Calculated properties

CdZnGeSiO6 (No. 146) by SevenNet-0+D3(BJ) (machine-learned potential) → elastic-constant Debye temperature TD 447.4 K
S phase (Al2CuMg), (001) facet, thickness t = 14.2 Å by LDA → electronic DOS in a window of about ±0.2 eV centered on the Fermi energy 0.360 states/eV per atom